First-principles data

r2SCAN+rVV10 gives Cs2InBr5 (I4mm) an E_hull of 42 meV atom⁻¹, an atomisation energy per atom of 3.01 eV atom⁻¹ and a density of 4.05 g cm⁻³.

r²SCAN predicts that Fr2ThF6 (P-62m) has an E_hull of 0.0 meV atom⁻¹, a density of 7.21 g cm⁻³ and a formation energy with SOC of -3.817 eV atom⁻¹.

r2SCAN+U+rVV10 predicts that MgVCl4 (P2/m) has an E_hull of 0.0 meV atom⁻¹ and a density of 2.75 g cm⁻³.

r2SCAN+rVV10 gives Ac2MgN2Br2 (I4/mmm) an E_hull of 0.0 meV atom⁻¹, an atomisation energy per atom of 4.91 eV atom⁻¹, a density of 7.36 g cm⁻³ and a formation energy with SOC of -1.748 eV atom⁻¹.

r2SCAN+U predicts that neptunium(III) bromide (P63/m) has an E_hull of 0.0 meV atom⁻¹ and a density of 6.42 g cm⁻³. As measured, it has a density of 6.62 g/cm³ (α, hexagonal).

r²SCAN gives KNa2HgF8 (P2/m) an E_hull of 26 meV atom⁻¹, an atomisation energy per atom of 2.82 eV atom⁻¹, a density of 3.88 g cm⁻³ and a formation energy with SOC of -1.954 eV atom⁻¹.

r2SCAN+U+rVV10 predicts that Cs3MnBr7 (P4/mbm) has an E_hull of 67 meV atom⁻¹ and a density of 4.26 g cm⁻³.

r²SCAN predicts that CsZn4SbO7 (P63mc) has an E_hull of 0.0 meV atom⁻¹, an atomisation energy per atom of 3.90 eV atom⁻¹, a density of 6.27 g cm⁻³ and a formation energy with SOC of -1.668 eV atom⁻¹.